DFT results

C$_{6}$H$_{4}$BBrO$_{2}$ [C2/c], -1.5% equibiaxial strain in (001) by HSE06+D3 (remark: doubtful) → m$_{h}$* (harmonic average over directions) 2.897 m₀